Computed values

TaFe2AlC2 (P6_3/mmc), double counting: fixed, bands: r2scan, kelvin: 600; r2SCAN+DMFT at 600 K with a fixed double counting; magnetic-ion contribution to the states at the poorer edge of the DMFT gap (0 if there is no gap or a wide band sets it): 0.00 %